First-principles data

BaFe2N2 (space group No. 72); r²SCAN (remark: elastically unstable); ρ 5.15 g/cm3
CoVO4 (space group No. 9); r2SCAN+U; ρ 5.16 g/cm3
CoGaHfS5 (space group P-1); r2SCAN+rVV10; ρ 5.12 g/cm3; cohesive energy 4.71 eV per atom
Y2Co2Se5 (space group No. 115); r2SCAN+rVV10; ρ 5.49 g/cm3; decomposition energy ΔE_d (compound minus competing phases) 35 meV/atom; cohesive energy 4.89 eV per atom; N(E_F) 0.01 per eV per atom
Rb4Cu8ScGa11O24 (space group P2/m); r²SCAN; ρ 6.01 g/cm3; decomposition energy ΔE_d (compound minus competing phases) 98 meV/atom; cohesive energy 4.54 eV per atom
Ta3Co2Pd2 (space group No. 139); r²SCAN; ρ 13.71 g/cm3; decomposition energy ΔE_d (compound minus competing phases) 42 meV/atom; cohesive energy 6.20 eV per atom; N(E_F) 0.37 per eV per atom
Re3Ge7 (space group No. 63); r²SCAN; ρ 10.98 g/cm3; cohesive energy 4.95 eV per atom; N(E_F) 0.16 per eV per atom
non-crystalline As5Te9Se86; r2SCAN+rVV10 (remark: a learned potential made the glass); mass density 4.37 g/cm3
amorphous La57Ti43 oxide; r2SCAN+rVV10 (remark: a learned potential made the glass); mass density 5.45 g/cm3
amorphous Ge27Si8Se47.5Te17.6; a learned potential; mass density 4.242 g/cm3; number of atoms per unit volume 31.262 atoms/nm³; average CN 2.713
PbTa2S7 (space group No. 12); r2SCAN+rVV10; ρ 6.61 g/cm3; cohesive energy 4.93 eV per atom; N(E_F) 0.187 per eV per atom
CeRhCd2 (space group No. 63); r²SCAN; ρ 8.76 g/cm3; decomposition energy ΔE_d (compound minus competing phases) -50 meV/atom; cohesive energy 3.44 eV per atom; N(E_F) 1.23 per eV per atom
Y3AlSb4 (space group No. 31); r2SCAN+rVV10; ρ 5.41 g/cm3; decomposition energy ΔE_d (compound minus competing phases) 88 meV/atom; cohesive energy 4.52 eV per atom; N(E_F) 0.15 per eV per atom
RbPbBiTeO6 (space group No. 31); r²SCAN; ρ 7.83 g/cm3; cohesive energy 3.88 eV per atom
non-crystalline Si8As27Te30Se35; r2SCAN+rVV10 (remark: a learned potential made the glass); mass density 4.685 g/cm3; elastic modulus (E) 16.3 GPa; mean coordination number (MCN) 2.46; avg. bond length 2.502 Å; formation energy per atom -0.0489 eV per atom
Cd2SiS4 (space group Fd-3m); r2SCAN+rVV10; ρ 4.44 g/cm3; decomposition energy ΔE_d (compound minus competing phases) 152 meV/atom; cohesive energy 3.45 eV per atom
KBe4P3 (space group No. 166); r²SCAN; ρ 2.23 g/cm3; decomposition energy ΔE_d (compound minus competing phases) 55 meV/atom; cohesive energy 3.70 eV per atom
Ag2AlGeSe4 (space group No. 82); r2SCAN+rVV10; ρ 5.15 g/cm3
Al2Te5 (space group I4/m); r2SCAN+rVV10; ρ 5.16 g/cm3; decomposition energy ΔE_d (compound minus competing phases) -9 meV/atom; cohesive energy 3.24 eV per atom
non-crystalline (ZrO2)0.83(SiO2)0.17; r2SCAN+rVV10 (remark: a learned potential made the glass); mass density 5.00 g/cm3
Hg2Ru2O7 (space group Fd-3m); r²SCAN; ρ 8.89 g/cm3; decomposition energy ΔE_d (compound minus competing phases) -59 meV/atom; cohesive energy 3.90 eV per atom
non-crystalline 32.5In2O3·25.2WO3·23.8SnO2·18.5ZnO; r2SCAN+rVV10 (remark: a learned potential made the glass); mass density 6.76 g/cm3
Ba2WO2N2 (space group No. 14); r²SCAN; ρ 6.49 g/cm3; decomposition energy ΔE_d (compound minus competing phases) -61 meV/atom; cohesive energy 5.90 eV per atom
CaFe3Ti4O12 (space group No. 204); r2SCAN+U; ρ 4.69 g/cm3; decomposition energy ΔE_d (compound minus competing phases) 29 meV/atom
Al2TiO5 (space group Pnma); r²SCAN; ρ 3.70 g/cm3; decomposition energy ΔE_d (compound minus competing phases) 41 meV/atom; cohesive energy 6.53 eV per atom; vs expt.: Al2TiO5 (Cmcm): density 3.702 g/cm³
Sr5In (space group No. 14); r²SCAN; ρ 3.09 g/cm3; decomposition energy ΔE_d (compound minus competing phases) 19 meV/atom; cohesive energy 2.11 eV per atom; N(E_F) 0.69 per eV per atom
LiF; r²SCAN; ρ 2.71 g/cm3; decomposition energy ΔE_d (compound minus competing phases) -764 meV/atom; cohesive energy 4.40 eV per atom; vs expt.: density 2.635 g/cm³ (cubic, 293 K), cohesive energy 4.26 eV per atom (NaCl structure)
non-crystalline Ge19Sb20Te16S45; r2SCAN+rVV10 (remark: a learned potential made the glass); mass density 4.109 g/cm3; elastic modulus (E) 18.150 GPa; mean coordination number (MCN) 2.597; avg. bond length 2.469 Å; formation energy per atom -0.168 eV per atom
CsAg(SeO4)2 (space group No. 12); r²SCAN; ρ 4.31 g/cm3; decomposition energy ΔE_d (compound minus competing phases) 31 meV/atom; cohesive energy 3.39 eV per atom
La2Th (space group P6/mmm); r2SCAN+rVV10; ρ 8.33 g/cm3; decomposition energy ΔE_d (compound minus competing phases) 53 meV/atom; cohesive energy 4.89 eV per atom; N(E_F) 1.26 per eV per atom
non-crystalline In19Si17Se64; r2SCAN+rVV10 (remark: a learned potential made the glass); mass density 4.29 g/cm3
LaLi3Al2 (space group P6/mmm); r²SCAN; ρ 2.776 g/cm3; avg. NN distance r_NN 2.884 Å; lattice parameter a 5.559 Å; lattice constant c 4.776 Å; mean distance d_avg of the 8 nearest atoms from the Li site 2.828 Å